ordered Mo0.25W0.75 (Fm-3m) by PBEsol+DMFT → Sommerfeld constant 1.227 mJ/(mol K²)
Ta5Tc4Os (P4/mmm) by DFT (r2SCAN) → energy above the hull (EAH) 17 meV per atom, cohesive energy 7.84 eV/atom, N(E_F) 0.28 per eV per atom, bare linear specific-heat coefficient γ_b 6.6 mJ/(mol K²), ρ_calc 15.49 g/cc, ΔH_f (incl. SOC) -0.553 eV/atom
CoMnCr4S8 (F-43m) by DFT (r2SCAN) → constant-volume heat capacity at 50 K 42 J/(mol K), constant-volume heat capacity at 100 K 144 J/(mol K), constant-volume heat capacity at 200 K 266 J/(mol K), constant-volume heat capacity at 298 K 307 J/(mol K), constant-volume heat capacity at 600 K 337 J/(mol K), constant-volume heat capacity at 1000 K 344 J/(mol K)
PtPd4Ni4 (I4/mmm), (100) slab, 8.0 Å thick by PBEsol+DMFT → Sommerfeld constant 94.41 mJ/(mol K²)
68.4SiO2·19.7Al2O3·11.8Y2O3 glass by r2SCAN+rVV10 (remark: a learned potential made the glass) → vibrational contribution to the entropy at 300 K 1.80 k_B per atom, zero-point vibrational energy 93.5 meV per atom
La3O2Se2 (C2/m) by DFT (r2SCAN) → energy above the hull (EAH) 88 meV per atom, cohesive energy 6.20 eV/atom, N(E_F) 0.30 per eV per atom, bare linear specific-heat coefficient γ_b 4.90 mJ/(mol K²), ρ_calc 6.22 g/cc
AgAuTe2 (P4/mmm) by DFT (r2SCAN) → energy above the hull (EAH) 79 meV per atom, cohesive energy 2.73 eV/atom, N(E_F) 0.49 per eV per atom, bare linear specific-heat coefficient γ_b 4.60 mJ/(mol K²), ρ_calc 9.57 g/cc, ΔH_f (incl. SOC) -0.017 eV/atom
Pd4Ag5 (I4/mmm), (001) surface, 6.0 Å film by PBEsol+DMFT → Sommerfeld constant 6.174 mJ/(mol K²)
Hf0.87Lu0.13O1.156N0.519 glass by r2SCAN+rVV10 (remark: a learned potential made the glass) → vibrational contribution to the entropy at 300 K 2.56 k_B per atom, zero-point vibrational energy 66.1 meV per atom
Ca3Te2Se (Immm) by r2SCAN+rVV10 → S_vib at 50 K 28.2 J/(mol K), S_vib at 100 K 87.0 J/(mol K), S_vib at 200 K 174.0 J/(mol K), S_vib at 298 K 230.4 J/(mol K), S_vib at 600 K 333.0 J/(mol K), S_vib at 1000 K 408.6 J/(mol K)
Ba3Zn2Sb2As2 (C2/m) by r2SCAN+rVV10 → energy above the hull (EAH) 44 meV per atom, cohesive energy 3.39 eV/atom, N(E_F) 0.09 per eV per atom, bare linear specific-heat coefficient γ_b 1.80 mJ/(mol K²), ρ_calc 5.67 g/cc, ΔH_f (incl. SOC) -0.974 eV/atom
Rb2NaRhCl6 (P-3m1) by r2SCAN+rVV10 → constant-volume heat capacity at 50 K 91 J/(mol K), constant-volume heat capacity at 100 K 163 J/(mol K), constant-volume heat capacity at 200 K 219 J/(mol K), constant-volume heat capacity at 298 K 234 J/(mol K), constant-volume heat capacity at 600 K 245 J/(mol K), constant-volume heat capacity at 1000 K 248 J/(mol K)